Calculated properties

Q: What does r2SCAN give for scheelite-type calcium molybdenum oxide (No. 88)?
A: The cohesive energy is 5.93 eV per atom.

Q: What does r2SCAN give for Hf₃Ge₂ (No. 127)?
A: The cohesive energy is 6.13 eV per atom.